First-principles data

open-framework silicon (Si24), (010) plane strained biaxially by -1%
functional: DFT (LDA)
lowest q = 0 optical phonon frequency ν_opt (minus sign if imaginary): 50.81 cm-1

Ga2NSb (No. 26), at 8 GPa
functional: DFT-PBEsol
lowest q = 0 optical phonon frequency ν_opt (minus sign if imaginary): 17.17 cm-1